With PBEsol, we obtain for tetragonal RuIrGeV (P4mm) an elastic stiffness constant C13 of 215.7 GPa, an elastic stiffness constant C33 of 332.0 GPa, an elastic stiffness constant C44 of 71.92 GPa, a polarization-averaged intraband plasma energy of 5.893 eV, a Drude ħω_p (ab-plane component) of 5.833 eV and a c-axis Drude plasma frequency of 6.011 eV.

Calculations on MoSi2-type AlAu₂ (I4/mmm) with r2SCAN yield a mass density of 14.23 g/cm^3, an energy relative to competing phases of 14 meV atom⁻¹, a cohesive energy of the solid of 3.79 eV per atom and a DOS at the Fermi level of 0.22 per eV per atom.

With PBEsol, we obtain for rhombohedral sodium acid fluoride (NaHF₂) (R-3m) (at 4 gigapascals) a lowest optical phonon frequency at Γ (imaginary shown as negative) of 176.5 cm⁻¹.

Calculations on orthorhombic AuTlSe (Cmcm) with r2SCAN+rVV10 yield a mass density of 9.47 g/cm^3, an energy relative to competing phases of 48 meV atom⁻¹ and a cohesive energy of the solid of 3.20 eV per atom.

Calculations on orthorhombic AgCs₂F₅ (F222) with HSE06 yield a theoretical minimum direct band gap of 2.18 eV.

Calculations on rhombohedral ordered Ga₀.₅Al₀.₅N (R3m) (under uniaxial strain of +0.5% in the [1-100] direction) with PBEsol yield a bulk modulus of 193 GPa.

Calculations on LiHg5 (P-62m) with r2SCAN yield a volume of 23.4 A^3/atom.

Calculations on orthorhombic TiCaN₂ (Pmmn) with r2SCAN yield a mass density of 3.61 g/cm^3 and a cohesive energy of the solid of 5.73 eV per atom.

Calculations on monoclinic U₂Ca₄O₉ (C2/c) with r2SCAN yield a theoretical electronic band gap of 1.80 eV.

With PBEsol, we obtain for tetragonal SnTiY (P4/nmm) a ρλ product along [001] of 40.81 10⁻¹⁶ Ω m² and a Hill-averaged Poisson ratio of 0.306.

Calculations on cubic SbAl₃As₄ (P-43m) with PBEsol yield a lowest optical phonon frequency at Γ (imaginary shown as negative) of 33.09 cm⁻¹.

Calculations on tetragonal In₄PtTe₂ (I4/mcm) with r2SCAN yield a mass density of 8.16 g/cm^3, an energy relative to competing phases of 265 meV atom⁻¹, a cohesive energy of the solid of 3.10 eV per atom and a DOS at the Fermi level of 0.49 per eV per atom.

Calculations on cubic AgRb₃Cl₄ (Pm-3m) with PBEsol yield an electron band mass of 0.39 m₀.

With r2SCAN, of the electrons alone, at long wavelengths, we obtain for tetragonal TiSrBaO₄ (I4mm) a RI of 2.158 and a birefringence of 0.051.

Calculations on β-FeTiH (Pmma) (double counting: fixed, kelvin: 600) with PBEsol+DMFT at 600 K with a fixed double counting, paramagnetic yield a paramagnetic DMFT band gap of 0.0 eV, a DMFT mass enhancement of 1.7, a Sommerfeld constant per formula unit calculated within DMFT of 9.5 mJ/(mol K²), a largest PM-state long-lived site magnetic moment along one axis calculated with DMFT of 0.6 μB and a largest unscreened (instantaneous) local moment along one axis within DMFT of 1.78 μB.

Calculations on tetragonal ordered Si₀.₅Ge₀.₂₅Sn₀.₂₅ (P-4m2) (biaxially strained by -1% in the (001) plane) with PBEsol yield a lowest optical phonon frequency at Γ (imaginary shown as negative) of 66.97 cm⁻¹.